Simulation summary

Compound  Space group  System  Method  G$_{VRH}$ [GPa]  VRH Young's modulus [GPa]  Stiffness matrix element C11 [GPa]  Stiffness matrix element C12 [GPa]  Stiffness matrix element C13 [GPa]
tetragonal ordered Mg$_{0.5}$Hg$_{0.5}$Se  P$\bar{4}$m2  same cell size and shape as MgCdSe$_{2}$  GGA-PBEsol  13.91  38.31  77.71  34.90  46.32